Computed values

formula	space group	functional	mean distance d_avg of the 5 nearest atoms from the In site [Å]
SbInO3	Cm	r²SCAN	2.177